First-principles data

| Crystal | Symmetry | Case | Functional | Remark | Result |
|---|---|---|---|---|---|
| sinoite (disilicon dinitride oxide) | - | Si-site vanadium | HSE06 | - | 300 K emission peak width (FWHM) for capture of a CBM electron by the 0 charge state 0.80 eV |
| monoclinic GeSi<sub>2</sub>O<sub>6</sub> | C2/c | Ge-site Al | r²SCAN with HSE06 band edges | further charges may be stable | 300 K emission peak width (FWHM) for capture of a CBM electron by the 0 charge state 0.87 eV |
| tetragonal strontium trisulfide | P-42<sub>1</sub>m | S-site Cl, atomic position 4e: 0.18, 0.68, 0.47 | r²SCAN with HSE06 band edges | - | 300 K emission peak width (FWHM) for capture of a CBM electron by the 0 charge state 0.42 eV |
| BaWO4 | P21/c | Nb on W's site, site 4e at 0.01 0.16 0.42 | r²SCAN with HSE06 band edges | further charges may be stable | 300 K emission peak width (FWHM) for capture of a CBM electron by the 0 charge state 0.77 eV |
| inverse spinel zinc orthostannate | Imma | Sn-site Co | r²SCAN with HSE06 band edges | - | emission FWHM at 300 K for hole capture in charge state -1 0.47 eV |
| ZnBr2 | I41/acd | interstitial Zn | r²SCAN+rVV10 with HSE06 band edges | further charges may be stable | emission FWHM at 300 K for hole capture in charge state +1 0.56 eV |
| tetragonal germanium dioxide | - | O-site S | DD-RSH-CAM | - | 300 K emission peak width (FWHM) for capture of a CBM electron by the +1 charge state 0.66 eV |
| KTP-type KSnO(PO<sub>4</sub>) | - | Sn antisite on the K site, 4a (0.13, 0.78, 0.26) | r²SCAN with HSE06 band edges | further charges may be stable | 300 K emission peak width (FWHM) for capture of a CBM electron by the +2 charge state 0.74 eV |
| monoclinic Ga<sub>4</sub>SnS<sub>7</sub> | Pc | S-site N, 2a (0.22, 0.24, 0.93) | r²SCAN with HSE06 band edges | further charges may be stable | 300 K emission peak width (FWHM) for capture of a CBM electron by the 0 charge state 0.45 eV |
| β-Sr2SiO4 | P21/c | Al on Si's site | HSE06 | - | 300 K emission peak width (FWHM) for capture of a CBM electron by the 0 charge state 0.81 eV |
| cubic Mg<sub>6</sub>TiO<sub>8</sub> | Fm-3m | vacant O site, atomic position 24e: 0.23, 0, 0 | r²SCAN with HSE06 band edges | further charges may be stable | emission FWHM at 300 K for hole capture in charge state +1 0.71 eV |
| rhombohedral Y<sub>6</sub>SeO<sub>12</sub> | R-3 | O-site N, 18f site at (0.04, 0.18, 0.89) | r²SCAN with HSE06 band edges | - | emission FWHM at 300 K for hole capture in charge state -1 0.62 eV |
| monoclinic BaBi<sub>2</sub>O<sub>4</sub> | C2/m | interstitial Bi | r²SCAN+rVV10 with HSE06 band edges | further charges may be stable | 300 K emission peak width (FWHM) for capture of a CBM electron by the +2 charge state 0.49 eV |
| hexagonal cadmium selenide | P6<sub>3</sub>mc | interstitial Se | r²SCAN+rVV10 with HSE06 band edges | - | 300 K emission peak width (FWHM) for capture of a CBM electron by the +1 charge state 0.29 eV |
| α-alumina | - | Al-site Rh | DD-RSH-CAM | further charges may be stable | emission FWHM at 300 K for hole capture in charge state -1 0.90 eV |
| orthorhombic Ba<sub>2</sub>AsSe<sub>3</sub>Br | Pnma | Se-site N, Wyckoff position 8d at (0.21, 0.0, 0.42) | r²SCAN+rVV10 with HSE06 band edges | - | 300 K emission peak width (FWHM) for capture of a CBM electron by the 0 charge state 0.38 eV |
| orthorhombic Li<sub>2</sub>MgBr<sub>4</sub> | Cmmm | vacant Li site | r²SCAN with HSE06 band edges | further charges may be stable | 300 K emission peak width (FWHM) for capture of a CBM electron by the 0 charge state 0.73 eV |
| orthorhombic ZrSnS<sub>3</sub> | Pnma | Zr-site Nb | r²SCAN+rVV10 with HSE06 band edges | - | emission FWHM at 300 K for hole capture in charge state 0 0.29 eV |
| wolframite-type gallium tantalate | - | Ga antisite on the Ta site | r²SCAN with HSE06 band edges | further charges may be stable | 300 K emission peak width (FWHM) for capture of a CBM electron by the -1 charge state 0.68 eV |
| NaCl-type barium sulfide | - | Ba-site Na | r²SCAN+rVV10 with HSE06 band edges | - | 300 K emission peak width (FWHM) for capture of a CBM electron by the 0 charge state 0.39 eV |
| Sr<sub>2</sub>MgGe<sub>2</sub>O<sub>7</sub> melilite | - | O-site N, 2c site (0, 0.5, 0.82) | r²SCAN with HSE06 band edges | - | 300 K emission peak width (FWHM) for capture of a CBM electron by the 0 charge state 0.68 eV |
| rhombohedral Y<sub>4</sub>Ti<sub>3</sub>GeO<sub>14</sub> | R-3m | Ti-site vanadium | r²SCAN with HSE06 band edges | - | emission FWHM at 300 K for hole capture in charge state 0 0.62 eV |
| t-lanthanum niobate | - | La-site Zr | r²SCAN with HSE06 band edges | further charges may be stable | emission FWHM at 300 K for hole capture in charge state 0 0.65 eV |
| monoclinic Ba<sub>2</sub>Hf<sub>3</sub>O<sub>8</sub> | C2/m | O-site N, Wyck. 4i, x/a = 0.09, y/b = 0, z/c = 0.4 | r²SCAN with HSE06 band edges | - | 300 K emission peak width (FWHM) for capture of a CBM electron by the 0 charge state 0.68 eV |
| La3MgAlS7 | P63 | Zr on La's site | r²SCAN with HSE06 band edges | - | emission FWHM at 300 K for hole capture in charge state 0 0.38 eV |
| trigonal germanium nitride | P31c | Ge-site Nd, 6c site (0.08, 0.51, 0) | r²SCAN with HSE06 band edges | - | 300 K emission peak width (FWHM) for capture of a CBM electron by the 0 charge state 0.53 eV |
| orthorhombic Ca<sub>2</sub>Al<sub>2</sub>Sn<sub>2</sub>O<sub>9</sub> | Pbcn | Ca-site Li | r²SCAN with HSE06 band edges | further charges may be stable | 300 K emission peak width (FWHM) for capture of a CBM electron by the 0 charge state 0.72 eV |
| monoclinic In<sub>2</sub>Te<sub>2</sub>Se | Cc | vacant Se site | r²SCAN+rVV10 with HSE06 band edges | - | emission FWHM at 300 K for hole capture in charge state -1 0.31 eV |
| cristobalite-type BAsO4 | I-4 | B on As's site | r²SCAN with HSE06 band edges | further charges may be stable | emission FWHM at 300 K for hole capture in charge state -2 0.73 eV |
| rhombohedral SrCaNF | R3m | Ca-site Co | r²SCAN with HSE06 band edges | - | emission FWHM at 300 K for hole capture in charge state 0 0.54 eV |
| rutile tin dioxide | P4<sub>2</sub>/mnm | Sn-site Ba | HSE06 | - | emission FWHM at 300 K for hole capture in charge state -2 0.49 eV |
| tetragonal ordered Mg<sub>0.75</sub>Cd<sub>0.25</sub>Te | P-4m2 | vacant Mg site, Wyck. 2f, x/a = 0.5, y/b = 0.5, z/c = 0.25 | r²SCAN+rVV10 with HSE06 band edges | - | 300 K emission peak width (FWHM) for capture of a CBM electron by the -1 charge state 0.37 eV |